DFT results

compound & symmetry & system & method & remark & highest Γ-point phonon frequency [1/cm] \\
\hline
Na$_{2}$ScAsS$_{4}$ & P2/m, No. 10 & using the Na$_{2}$ScSbS$_{4}$ cell parameters & GGA-PBEsol & without LO-TO splitting & 296 \\